First-principles data

When Ni6GaTe2 (Cmmm) is calculated with r2SCAN, the unit-cell volume is 515.9 Å³ and the number of atoms in the cell is 36. When CaAlGe2 (#164) is calculated with r2SCAN, the unit-cell volume (Z = 2) is 176.3 Å³. We ran SevenNet-0 (machine-learned potential) on NiAg2Mn2O6 (R3) and found that its unit-cell volume (hexagonal axes) is 397.5 Å³ and its number of atoms in the cell is 33. When HfZr2 (P-6m2) is calculated with AM05, the unit-cell volume (3 atoms) is 65.99 Å³. We ran PBE on Mg2CrIr5C2 (P4/mbm) and found that its unit-cell volume is 262.2 Å³ and its number of atoms in the cell is 20. We ran LDA on In4P3Sb (#215) and found that its unit-cell volume is 213.8 Å³ and its number of formula units Z is 1. We ran PBEsol on InGaSSe2 (#9) and found that its unit-cell volume is 509.8 Å³ and its number of formula units Z is 4. We ran HSE06 on LiPt4Ni2Pd2 (#44) and found that its unit-cell volume is 255.0 Å³ and its number of formula units Z is 2. We ran PBEsol on Au6InSn2 (C2/m) and found that its unit-cell volume (18 atoms) is 354.0 Å³. We ran r2SCAN on CsY(NH2)4 (#15) and found that its unit-cell volume (56 atoms) is 706.7 Å³. We ran vdW-DF-C09 on RuIrNiSi6 (P3m1) and found that its unit-cell volume is 132.3 Å³, its number of atoms in the cell is 9 and its volume per atom is 14.70 Å³. When Li12Ag12Cu10Se3I32 (#143) is calculated with r2SCAN+rVV10, the unit-cell volume (69 atoms) is 2140 Å³. When K4MnMo3O12 (#1) is calculated with r2SCAN+U, the unit-cell volume is 704.8 Å³, the number of atoms in the cell is 40 and the volume per atom is 17.62 Å³. When PdF2-type NiF2 (Pa-3) is calculated with BEEF-vdW, the unit-cell volume (Z = 4) is 129.1 Å³ and the volume per atom is 10.76 Å³. When B2 ruthenium monoaluminide is calculated with MACE-MPA-0 (a learned potential that was trained on PBE), at its own relaxed structure and not DFT's, the unit-cell volume is 27.26 Å³ and the number of formula units Z is 1. When cupric selenide (#15) is calculated with HSE06, the unit-cell volume (Z = 8) is 372.5 Å³.